Calculated properties

## ZrW2 on H-terminated diamond(001)
r2SCAN with HSE06 band edges results
remark: this method failed its lab check
Schottky barrier Φ<sub>n</sub>: 4.04 eV
Schottky barrier Φ<sub>p</sub>: 1.26 eV

## NiB(010) deposited on monoclinic Al<sub>2</sub>O<sub>3</sub>(100)
r2SCAN+rVV10 with HSE06 band edges results
remark: this method failed a lab check: a barrier's change between two metals on one substrate
Schottky barrier Φ<sub>n</sub>: 2.63 eV
Schottky barrier Φ<sub>p</sub>: 4.00 eV

## Re(0001) on TiO2(110) (brookite structure)
r2SCAN+rVV10 with HSE06 band edges results
Schottky barrier Φ<sub>n</sub>: 0.52 eV

## Pd<sub>2</sub>B(110) deposited on monoclinic ZrO<sub>2</sub>(11-1)
r2SCAN+rVV10 with HSE06 band edges results
remark: this method failed a lab check: a barrier's change between two metals on one substrate
Schottky barrier Φ<sub>n</sub>: 1.55 eV
Schottky barrier Φ<sub>p</sub>: 3.65 eV

## Ru(0001) on YF<sub>3</sub>(111) (β-YF3 type)
r2SCAN+rVV10 with HSE06 band edges results
Schottky barrier Φ<sub>n</sub>: 4.14 eV

## Hf<sub>2</sub>Au/AlGaAs<sub>2</sub>(001)
r2SCAN with HSE06 band edges results
remark: this method failed its lab check
Schottky barrier Φ<sub>n</sub>: 0.74 eV
Schottky barrier Φ<sub>p</sub>: 1.00 eV

## Al on AlGaAs2(001)
r2SCAN with HSE06 band edges results
remark: this method failed a lab check: a barrier's change between two contacts on one III–V crystal; this method failed a lab check: a barrier's change between two nitrides or other such compounds on Si or Ge
Schottky barrier Φ<sub>n</sub>: 0.962 eV
Schottky barrier Φ<sub>p</sub>: 0.777 eV

## Ni<sub>3</sub>P(101) deposited on CaSb<sub>2</sub>O<sub>6</sub>(11-20)
r2SCAN+rVV10 with HSE06 band edges results
remark: this method failed a lab check: a barrier's change between two metals on one substrate
Schottky barrier Φ<sub>n</sub>: 1.33 eV
Schottky barrier Φ<sub>p</sub>: 3.48 eV